Simulation summary

Formula & Space group & System & Method & Remark & Result \\
\hline
ordered BaAu$_{2}$Ge$_{0.5}$Si$_{1.5}$ & P-4m2, #115 & - & r2SCAN & - & Ge NQCC (absolute value) 48.7 MHz; Ge NQR frequency ν$_{NQR}$ (highest line) 8.11 MHz \\
rubidium iron tetrafluoride (RbFeF$_{4}$) & P4/mbm, #127 & - & r2SCAN+U & - & shortest Fe–F distance 1.89 Å; shortest Rb–F distance 2.99 Å \\
intermetallic Ti$_{5}$Pb$_{3}$ & Cmcm, #63 & (001) face & r2SCAN & - & surface energy 1.0 J/m2 \\
ZrNiPd & C2/m & - & r2SCAN & - & ε′(633 nm) 8.6; imaginary part of the dielectric function at 633 nm 13 \\
C$_{9}$H$_{13}$N$_{3}$O$_{3}$ & P-1, #2 & - & r2SCAN+rVV10 & - & energy above the convex hull 246 meV per atom; cohesive energy of the solid 4.62 eV/atom; crystallographic density D$_{x}$ 1.49 g/cm3 \\
HfTe & P4/nmm & Bi substituting for Hf, 1 in 16 & r2SCAN+SOC & - & density of states within about 0.4 eV of the Fermi energy 0.461 states/eV per atom \\
intermetallic IrPtZn$_{2}$ & P4/mmm, #123 & - & r2SCAN & - & interband ε$_{2}$ at 3 eV 13; interband ε$_{2}$ at 5 eV 5.4 \\
AgGaSe$_{2}$(110) [I-42d]/CdSiAs$_{2}$(110) [I-42d] heterointerface & - & - & r2SCAN+rVV10 with dielectric-dependent hybrid r2SCAN band edges & not checked against measurements & ΔE$_{v}$ (AgGaSe$_{2}$ relative to CdSiAs$_{2}$) -0.54 eV; ΔE$_{c}$ (AgGaSe$_{2}$ relative to CdSiAs$_{2}$) -0.47 eV \\